Calculated properties

With r²SCAN, we obtain for LaCu₂InSn in #129 a N(E_F) including spin-orbit coupling of 0.40 per eV per atom.
Calculations on rock-salt scandium antimonide with r2SCAN+rVV10 yield a N(E_F) including spin-orbit coupling of 0.15 per eV per atom.
Calculations on Y3Pt7Au2 in R-3m with r²SCAN yield a N(E_F) including spin-orbit coupling of 0.58 per eV per atom.
With r²SCAN, we obtain for FeIrSe₄ in #14 a N(E_F) including spin-orbit coupling of 0.17 per eV per atom.
With r²SCAN, we obtain for CrFe₃Sb₄ in #164 a N(E_F) including spin-orbit coupling of 0.55 per eV per atom.
With r²SCAN, we obtain for Y₂Pt₃ZnSi₄ in #115 a N(E_F) including spin-orbit coupling of 0.28 per eV per atom and a SOC-corrected cohesive energy of 5.40 eV per atom.
Calculations on SrRhPdSnSb in #129 with r²SCAN yield a N(E_F) including spin-orbit coupling of 0.65 per eV per atom.
With r²SCAN, we obtain for La₂AuGa₇ in #115 a N(E_F) including spin-orbit coupling of 0.17 per eV per atom.
With r²SCAN, we obtain for La₂Pt₄AuSb₃ in #115 a N(E_F) including spin-orbit coupling of 0.38 per eV per atom.
With r²SCAN, we obtain for Hf₇B₆C₃ in #65 a N(E_F) including spin-orbit coupling of 0.20 per eV per atom and a SOC-corrected cohesive energy of 7.38 eV per atom.
Calculations on Ti₃Ru₂Sn₃ in #189 with r²SCAN yield a N(E_F) including spin-orbit coupling of 0.36 per eV per atom.
With r²SCAN, we obtain for Zr₂PdPtCu₂In₂ in #115 a N(E_F) including spin-orbit coupling of 0.38 per eV per atom.